Simulation summary

[r2SCAN] Mg₃ZnSi₄N₈ (C2): unit cell volume = 334.8 Å³, number of formula units Z = 2
[r2SCAN] U₅Ga₃N (P6₃/mcm): unit cell volume (Z = 2) = 386.8 Å³
[r2SCAN] ScAlN₂ (R3̄m): unit cell volume (hexagonal axes) = 117.8 Å³, number of formula units Z = 3
[r2SCAN] MoNi₂Ir (I4̄m2): cell volume = 101.0 Å³, number of atoms in the cell = 8
[PBE] lacunar spinel GaTi₄S₈: unit cell volume = 1007 Å³, number of atoms in the cell = 52
[r2SCAN] Eu₃(BO₃)₂ (R3̄m): conventional cell volume (hexagonal axes) = 452.8 Å³, number of atoms in the cell = 33
[HSEsol] MgCdSi₂As₄ (I4̄): unit cell volume = 370.1 Å³, number of formula units Z = 2
[vdW-DF3-opt2] AlGaPAs (I-4m2): cell volume = 285.9 Å³, number of formula units Z = 4
[HSE06] AlB₂N₂P (P3m1): unit cell volume (12 atoms) = 112.5 Å³
[EAM (force field)] Mo (molybdenum): unit cell volume = 31.26 Å³, number of atoms in the cell = 2
[r2SCAN] MgPd₆SnB (P4₂/mmc): volume of the unit cell (Z = 2) = 267.8 Å³
[r2SCAN] CoBe₄Si (P6̄m2): conventional cell volume (12 atoms) = 102.1 Å³